DFT results

Compound; Space group; Case; Method; Remark; Result
YAgP2S6; P-31c; holes; HSE06+SOC; -; "Seebeck coefficient at 300 K and a carrier concentration of 1e+18 cm⁻³ 708 μV/K; Seebeck coefficient at 300 K and a carrier concentration of 1e+19 cm⁻³ 509 μV/K; Seebeck coefficient at 300 K and a carrier concentration of 1e+20 cm⁻³ 312 μV/K; Seebeck coefficient at 300 K and a carrier concentration of 1e+21 cm⁻³ 120 μV/K"
Rb2HgSnTe4; I-42m; electrons; HSE06+SOC; -; "Seebeck coefficient at 300 K and a carrier concentration of 1e+18 cm⁻³ -336 μV/K; Seebeck coefficient at 300 K and a carrier concentration of 1e+19 cm⁻³ -153 μV/K; Seebeck coefficient at 300 K and a carrier concentration of 1e+20 cm⁻³ -42 μV/K"
bertrandite Be4Si2O7(OH)2; -; holes; HSE06+SOC; -; "Seebeck coefficient at 300 K and a carrier concentration of 1e+18 cm⁻³ 735 μV/K; Seebeck coefficient at 300 K and a carrier concentration of 1e+19 cm⁻³ 536 μV/K; Seebeck coefficient at 300 K and a carrier concentration of 1e+20 cm⁻³ 338 μV/K; Seebeck coefficient at 300 K and a carrier concentration of 1e+21 cm⁻³ 141 μV/K"
monoclinic NH4NaPO3F·H2O; #7; conduction electrons; r2SCAN+SOC; -; "Seebeck coefficient at 300 K and a carrier concentration of 1e+18 cm⁻³ -410 μV/K; Seebeck coefficient at 300 K and a carrier concentration of 1e+19 cm⁻³ -219 μV/K; Seebeck coefficient at 300 K and a carrier concentration of 1e+20 cm⁻³ -71 μV/K"
wadeite-type Rb2TiSi3O9; -; conduction electrons; r2SCAN+SOC; The electrons are so heavy that they may hop rather than move in bands, which the calculation assumes; "Seebeck coefficient at 300 K and a carrier concentration of 1e+18 cm⁻³ -815 μV/K; Seebeck coefficient at 300 K and a carrier concentration of 1e+19 cm⁻³ -616 μV/K; Seebeck coefficient at 300 K and a carrier concentration of 1e+20 cm⁻³ -418 μV/K; Seebeck coefficient at 300 K and a carrier concentration of 1e+21 cm⁻³ -221 μV/K"
trigonal CsSb(PO4)2; #147; holes; r2SCAN+SOC; -; "Seebeck coefficient at 300 K and a carrier concentration of 1e+18 cm⁻³ 734 μV/K; Seebeck coefficient at 300 K and a carrier concentration of 1e+19 cm⁻³ 536 μV/K; Seebeck coefficient at 300 K and a carrier concentration of 1e+20 cm⁻³ 341 μV/K; Seebeck coefficient at 300 K and a carrier concentration of 1e+21 cm⁻³ 162 μV/K"
chalcopyrite CuInS2; -; conduction electrons; r2SCAN+SOC; The undoped crystal's own electrons and holes change the coefficient by 10 μV/K or more up to 10¹⁸ per cm³ at 600 K and up to 10¹⁹ at 900 K, and the second set's often at heavier doping and lower temperature too. Those values hang on the gap, and on giving electrons and holes the same relaxation time. r2SCAN usually makes a gap too narrow. HSE06 gives these bands a gap of 1.19 eV; "Seebeck coefficient at 300 K and a carrier concentration of 1e+18 cm⁻³ -191 μV/K; Seebeck coefficient at 300 K and a carrier concentration of 1e+19 cm⁻³ -68 μV/K; Seebeck coefficient at 300 K and a carrier concentration of 1e+20 cm⁻³ -25 μV/K"
SmPdAs; P63mc; holes; r2SCAN+SOC; The undoped crystal's own electrons and holes change the coefficient by 10 μV/K or more up to 10²⁰ per cm³ at 300 K, up to 10²⁰ at 600 K and up to 10²¹ at 900 K, and the second set's often at heavier doping and lower temperature too. Those values, of which some even have their sign reversed, hang on the overlap, and on giving electrons and holes the same relaxation time. r2SCAN can close a real gap. In the DFT code and without spin-orbit coupling, HSE06 gives these bands no gap; "Seebeck coefficient at 300 K and a carrier concentration of 1e+18 cm⁻³ -13 μV/K; Seebeck coefficient at 300 K and a carrier concentration of 1e+19 cm⁻³ -13 μV/K; Seebeck coefficient at 300 K and a carrier concentration of 1e+20 cm⁻³ -9 μV/K; Seebeck coefficient at 300 K and a carrier concentration of 1e+21 cm⁻³ 17 μV/K"